compound; space group; method; remark; result
monoclinic barium magnesium oxide BaMg4O5; C2/m; PET-OMAD-S (machine-learned potential); -; "unit cell volume 244.3 Å³; number of formula units Z 2"
orthorhombic magnesium zinc sulfide MgZnS2; Pna21; DFT-r2SCAN; -; "unit cell volume 337.9 Å³; number of formula units Z 4; volume per atom 21.12 Å³"
tetragonal strontium manganese nickel phosphide Sr3Mn2Ni4P6; I4/mmm; DFT-r2SCAN; -; unit cell volume (30 atoms) 531.9 Å³
hexagonal niobium cobalt boride NbCo3B2; P6/mmm; DFT-PBEsol; -; "unit cell volume 57.75 Å³; number of formula units Z 1"
tetragonal intermetallic Pt2Au4Zn; I4/mmm; DFT-r2SCAN; -; unit cell volume (Z = 2) 226.9 Å³
tetragonal lithium thorium iron hydride LiThFeH5; P-4m2; DFT-r2SCAN; -; "unit cell volume 156.3 Å³; number of formula units Z 2"
orthorhombic intermetallic Zr5Sn; Cmmm; DFT-r2SCAN; -; unit cell volume (Z = 2) 272.9 Å³
tausonite (SrTiO3); -; DFT (LDA); -; "unit cell volume 57.60 Å³; number of atoms in the cell 5"
trigonal Zr2S3Te; P3m1; rVV10; -; "unit cell volume 150.3 Å³; number of formula units Z 1"
monoclinic Y2Ge2O7; C2/m; AM05; -; "unit cell volume 312.1 Å³; number of atoms in the cell 22"
orthorhombic intermetallic PtAu; Cmmm; DFT-r2SCAN; -; "unit cell volume 65.96 Å³; number of formula units Z 2; volume per atom 16.49 Å³"
SnGe7C4; Cm; MACE-MPA-0 (machine-learned potential); -; "unit cell volume 392.0 Å³; number of formula units Z 2"
triclinic YMoSbO7; P-1; r²SCAN+rVV10; -; "unit cell volume 479.2 Å³; number of formula units Z 4; volume per atom 11.98 Å³"
FeTl3; P42/mnm; r²SCAN+rVV10; -; unit cell volume (16 atoms) 389.0 Å³
orthorhombic lanthanum iridium silicide La2Ir3Si5; Ibam; DFT-r2SCAN; -; "unit cell volume 703.6 Å³; number of atoms in the cell 40"
GeC; P63/mmc; MACE-MPA-0+D3(BJ) (machine-learned potential); -; "unit cell volume 60.57 Å³; number of atoms in the cell 4; volume per atom 15.14 Å³"
rhombohedral intermetallic Ru5Al2; R-3m; DFT-HSE06; doubtful; unit cell volume (hexagonal axes, 21 atoms) 292.5 Å³
Sn2Si2GeC3; Fmm2; MACE-MPA-0 (machine-learned potential); -; "unit cell volume 502.2 Å³; number of atoms in the cell 32"
monoclinic Rb2PtI4Cl2; C2/m; r²SCAN+rVV10; -; unit cell volume (18 atoms) 627.3 Å³
Sr2TiPbO6; Amm2; MACE-MPA-0 (machine-learned potential); -; unit cell volume (Z = 2) 289.7 Å³
NbW2MoSe8; P-6m2; PBE+D3(BJ); -; "unit cell volume (Z = 1) 241.4 Å³; volume per atom 20.12 Å³"
rhombohedral La2Ge2Se; R-3m; PET-OMAD-S (machine-learned potential); -; "unit cell volume (hexagonal axes, Z = 3) 377.8 Å³; volume per atom 25.18 Å³"
BaNiGeN; P4/nmm; DFT-r2SCAN; -; unit cell volume (Z = 2) 146.7 Å³
trigonal WTi3SSe7; P3m1; rVV10; -; unit cell volume (Z = 1) 265.0 Å³